Crystal  Space group  Functional  Energy above the hull (EAH) [meV per atom]  Cohesive energy per atom [eV atom⁻¹]  Density [g/cm³]
Eu2CuO4  I4/mmm  r²SCAN  0.0  5.28  7.95